{"formula": "TaNi7Pt4", "sg": "P-1", "xc": "r2SCAN", "Fermi-level density of states g(EF) in the presence of SOC [per eV per atom]": 0.87, "cohesive energy per atom with spin-orbit coupling (SOC) [eV per atom]": 5.22}